DFT results

Crystal & Symmetry & System & Functional & Remark & Result \\
\hline
cubic BeTe(110) deposited on tetragonal InGaP$_{2}$(100) [zincblende (110)], lattice match 3 & - & - & DFT-HSE06 & this method missed its lab check & valence band step from InGaP$_{2}$ to BeTe 0.11 eV; conduction band step from InGaP$_{2}$ to BeTe 0.70 eV \\
Y$_{3}$Mo$_{2}$N$_{6}$ & I4/mmm, #139 & - & DFT-r2SCAN & - & ρ$_{calc}$ 6.26 g/cm^3 \\
LaPd$_{2}$Al$_{2}$ & I4/mmm, #139 & - & DFT-r2SCAN & - & ε$_{2}$ at 0.5 eV excluding the intraband (Drude) term 88; ε$_{2}$ at 0.75 eV excluding the intraband (Drude) term 66; ε$_{2}$ at 1 eV excluding the intraband (Drude) term 26; ε$_{2}$ at 1.25 eV excluding the intraband (Drude) term 12; ε$_{2}$ at 1.5 eV excluding the intraband (Drude) term 7.3; ε$_{2}$ at 2 eV excluding the intraband (Drude) term 7.7 \\
Y$_{2}$Bi$_{2}$O$_{7}$ & P2$_{1}$, #4 & - & DFT-r2SCAN & - & number of electrons in occupied 2p states per O atom 5.0; centroid of the occupied O 2p PDOS (E$_{VBM}$ = 0) -2.29 eV \\
LaAgTe$_{2}$ & P2$_{1}$/c, #14 & temp. 300 K & r²SCAN+rVV10 & - & lattice thermal conductivity along the a axis within a single 100 nm grain 0.58 W/(m K); b-axis lattice thermal conductivity of a single 100 nm grain 0.90 W/(m K); lattice contribution to the thermal conductivity along c within one grain of size 100 nm 0.80 W/(m K) \\
C32H30N4O4 & P-1 & - & r²SCAN+rVV10 shifted to the HSE06 gap & - & static refractive index n(0) 1.71; clamped-ion dielectric permittivity ε(∞) 2.91; n(589 nm) 1.74; Δn(λ → ∞) 0.103; optical anisotropy Δn (589 nm) 0.113; V-number 30 \\
MgCd4S5 & I-4 & - & DFT-HSE06 & - & calculated band-gap energy 2.54 eV \\
CrRu$_{2}$Zn & P4/mmm, #123 & - & DFT-r2SCAN & - & bare intraband plasma frequency ħω_p 4.86 eV; minimum unscreened plasma energy over polarizations 3.06 eV; lowest plasmon energy ħω_pl 17.48 eV; localised surface plasmon Q factor (−ε$_{1}$/ε$_{2}$) for 633 nm light 0.10; solar absorptance α$_{s}$ (opaque) 35 %; luminous transmittance of a 10 nm thick film 12 % \\
KH$_{2}$TeCl$_{8}$ & P$\bar{1}$, #2 & - & r²SCAN+rVV10 & - & mean atomic volume 26.7 Å³ per atom \\
Mo$_{2}$As$_{3}$ & P2$_{1}$/m, #11 & (001) surface plane, 8.6 Å slab & DFT-HSE06 & - & electronic density of states near the Fermi level (within about 0.2 eV) 0.402 states/eV per atom \\
Ru$_{11}$Si$_{5}$ & Pm$\bar{3}$m, #221 & - & MS-PBEl & - & net magnetization 0.18 Bohr magnetons per atom \\
MnTaS$_{4}$ & Pmn2$_{1}$, #31 & - & r²SCAN+rVV10 & - & logarithmic volume derivative of the magnetic moment 0.41; bulk modulus (K) 33.3 GPa \\
Y$_{2}$ScZn & P4mm, #99 & - & DFT-PBEsol & - & lowest zone-center optical phonon frequency (negative if imaginary) 102.3 cm-1; ab-plane electron-phonon resistivity at 300 K 62.58 micro-ohm cm; phonon-induced electrical resistivity in the c direction at 300 K 131.2 micro-ohm cm; total EPC strength λ 0.448; mean free path of electrons at 300 K 2.795 nm \\
In$_{4}$Se$_{3}$S & R3m, #160 & under uniaxial strain of +0.5% in the [11$\bar{2}$0] direction & optB88-vdW & - & calculated direct gap E$_{g}$,dir 0.380 eV \\
ZrPd$_{6}$Ag & P4/mmm, #123 & - & DFT-r2SCAN & - & number of electrons in occupied 4d states per Zr atom 2.7; normalized first moment of the occupied Zr 4d projected density of states about E$_{F}$ -3.04 eV; number of electrons in occupied 4d states per Pd atom 9.3; normalized first moment of the occupied Pd 4d projected density of states about E$_{F}$ -2.58 eV; number of electrons in occupied 4d states per Ag atom 9.8; normalized first moment of the occupied Ag 4d projected density of states about E$_{F}$ -4.19 eV \\
SrNiSi$_{2}$O$_{6}$ & C2/c, #15 & - & r²SCAN+U & - & first moment of the normalized strontium partial phonon density of states 147 cm-1; first moment of the normalized nickel partial phonon density of states 216 cm-1; first moment of the normalized silicon partial phonon density of states 583 cm-1; first moment of the normalized oxygen partial phonon density of states 507 cm-1 \\
BiGaO$_{3}$ & R3c, #161 & - & DFT-HSE06 & - & calculated band-gap energy 4.30 eV \\
ScCo2Si2 & I4/mmm & - & DFT-r2SCAN & - & density of states at the Fermi level 0.42 per eV per atom \\
K$_{4}$NaCe$_{3}$O$_{8}$ & R$\bar{3}$m, #166 & - & r²SCAN+U & - & charge-current spin polarization P$_{j}$ 100 % \\
CrFe & P4/nmm, #129 & - & DFT-r2SCAN & - & CIE 1976 lightness 80; a* 1; yellowness (b*) 2; C* value in CIELAB color space 2 \\
R-3m KLaO2(10-14) on C2/c ZrMo2O8(001) & - & - & r²SCAN+rVV10 with HSE06 band edges & - & valence band step from ZrMo$_{2}$O$_{8}$ to KLaO$_{2}$ 1.87 eV; conduction band step from ZrMo$_{2}$O$_{8}$ to KLaO$_{2}$ 2.67 eV \\
C$_{14}$H$_{10}$Br$_{2}$ & P2$_{1}$/c, #14 & - & DFT-r2SCAN & - & average electron effective mass 2.73 m0 \\
Ca$_{2}$MgAsP & Cmc2$_{1}$, #36 & - & r²SCAN + SOC & - & thermoelectric power of the undoped crystal at 900 K with density-of-states scattering -827 uV/K \\
SrCa$_{2}$LaRh & P4/mmm, #123 & - & DFT-HSE06 & - & lowest zone-center optical phonon frequency (negative if imaginary) 46.39 cm-1 \\
In$_{3}$VO$_{7}$ & Cmcm, #63 & - & r²SCAN shifted to the HSE06 gap & - & static refractive index n(0) 2.34; clamped-ion dielectric permittivity ε(∞) 5.45; n(589 nm) 2.50; Δn(λ → ∞) 0.309; optical anisotropy Δn (589 nm) 0.417; V-number 8.9 \\
K2InCrF6 & Pmmn & - & r²SCAN+U & - & energy above the hull (EAH) 65 meV per atom; ρ$_{calc}$ 3.28 g/cm^3 \\
ZrTaSe$_{2}$Te$_{2}$ & P$\bar{3}$m1, #164 & pressure: 1 GPa & r²SCAN+rVV10+SOC & - & electronic density of states near the Fermi level (within about 0.2 eV) 0.463 states/eV per atom \\
NpHf$_{2}$Se$_{6}$ & C2/m, #12 & - & r²SCAN+rVV10 & - & net magnetization 0.00 Bohr magnetons per atom \\
MgTa$_{2}$N$_{3}$ & P6$_{3}$/mcm, #193 & - & DFT (LDA) & - & mean atomic volume 9.9 Å³ per atom \\
Hf2(PO4)2(SeO4) & Cc & - & DFT-r2SCAN & - & energy above the hull (EAH) 0.0 meV per atom; cohesive energy 5.83 eV/atom; ρ$_{calc}$ 4.33 g/cm^3; formation energy with SOC -2.525 eV/atom \\
Cr$_{4}$OF$_{11}$ & P1, #1 & - & r²SCAN+U shifted to the HSE06 gap & - & calculated onset–gap separation (E$_{onset}$ − E$_{gap}$) 0.03 eV; absorption threshold for vertical transitions at α = 10 μm⁻¹ 3.18 eV; absorption coefficient at 589 nm from direct transitions 0.00 per μm; ideal solar conversion efficiency of a 0.5 micron thick PV cell without phonon-assisted absorption 3.5 % \\
Ga3AlO6 & R-3 & Al on Ga's site, site 6c at 0 0 0.07, in the growth that favours it most & r²SCAN with HSE06 band edges & Its formation energy is below zero at every Fermi level, so either the crystal takes up this defect in bulk, or a competing phase that would limit it isn't listed & defect formation energy ΔH$_{D}$,q (q = 0, E$_{F}$ = E$_{V}$) -0.16 eV \\